First-principles data

Calculations on Au8 Mn2 Zn1 (C2/m) with r2SCAN meta-GGA yield a plasma frequency of 4.85 eV, a rms Fermi velocity of 7.66 ×10⁵ m/s, a resistivity times mean free path of 16.9 ×10⁻¹⁶ Ω m², a lowest plasma frequency of 4.24 eV, a highest plasma frequency of 5.13 eV and a resistivity times mean free path along best axis of 15.1 ×10⁻¹⁶ Ω m².

Calculations on La2NiPt3P4 (P-4m2) with r2SCAN meta-GGA yield a plasma frequency of 3.73 eV, a rms Fermi velocity of 5.65 ×10⁵ m/s, a resistivity times mean free path of 20.8 ×10⁻¹⁶ Ω m², a lowest plasma frequency of 2.57 eV, a highest plasma frequency of 4.20 eV and a resistivity times mean free path along best axis of 16.2 ×10⁻¹⁶ Ω m².

Calculations on TiNiSi-type MnNiSi with r2SCAN meta-GGA yield a plasma frequency of 3.00 eV, a rms Fermi velocity of 4.13 ×10⁵ m/s, a resistivity times mean free path of 27.1 ×10⁻¹⁶ Ω m², a lowest plasma frequency of 2.88 eV, a highest plasma frequency of 3.18 eV and a resistivity times mean free path along best axis of 24.5 ×10⁻¹⁶ Ω m².

Calculations on Pt8Zn2Al (C2/m) with r2SCAN meta-GGA yield a plasma frequency of 3.45 eV, a rms Fermi velocity of 2.90 ×10⁵ m/s, a resistivity times mean free path of 15.3 ×10⁻¹⁶ Ω m², a lowest plasma frequency of 3.24 eV, a highest plasma frequency of 3.72 eV and a resistivity times mean free path along best axis of 13.5 ×10⁻¹⁶ Ω m².